Computed values

According to PBEsol, half-Heusler MgCuBi has a resistivity at 300 K of a square wire 8 nm wide, with spin-orbit coupling of 37.7 μΩ cm.